Computed values

ordered Sn0.5Ge0.25Si0.25 [R3m] / PBE+D3 / unit-cell volume (hexagonal axes, 12 atoms) 346.8 Å³ / volume per atom 28.90 Å³
Mn8N [Fm-3m] / r2SCAN meta-GGA (remark: doubtful) / unit-cell volume 464.9 Å³ / number of formula units Z 4